Within r2SCAN + spin-orbit coupling, n-type carriers in tetragonal Ca4In2N (I41/amd) (remark: The undoped crystal's own electrons and holes change the coefficient by 10 μV/K or more up to 10²¹ per cm³ at 300 K, up to 10²¹ at 600 K and up to 10²¹ at 900 K, and the second set's often at heavier doping and lower temperature too. Those values, of which some even have their sign reversed, hang on the overlap, and on giving electrons and holes the same relaxation time. r2SCAN can close a real gap. HSE06 gives these bands no gap) is found to have a S at carrier concentration 1e+18 cm⁻³ and T = 900 K of 30 μV K⁻¹, a S at carrier concentration 1e+19 cm⁻³ and T = 900 K of 30 μV K⁻¹, a S at carrier concentration 1e+20 cm⁻³ and T = 900 K of 31 μV K⁻¹ and a S at carrier concentration 1e+21 cm⁻³ and T = 900 K of 31 μV K⁻¹.

Within r2SCAN+rVV10, monoclinic C2H6OS (P21/c) is found to have an elastic stiffness constant C11 of 21.7 GPa, an elastic stiffness constant C12 of 7.8 GPa, an elastic stiffness constant C13 of 10.1 GPa, an elastic stiffness constant C22 of 12.9 GPa, an elastic stiffness constant C23 of 4.6 GPa and an elastic stiffness constant C33 of 15.7 GPa.

Within r2SCAN, rhombohedral Ag3BO3 (R-3c) is found to have a bulk modulus B0 of 79 GPa.

Within r2SCAN+U, monoclinic La2MnVO6 (P21/c) is found to have an electron effective mass for density of states calculations of 1.5 mₑ, an effective DOS Nc (T = 300 K) of 4.5e+19 cm^-3, an energy offset of the next same-spin conduction band of 0.01 eV, a separation between Ec↑ and Ec↓ of 0.81 eV, an effective mass of holes of 1.0 mₑ and a hole density-of-states effective mass of 1.0 mₑ.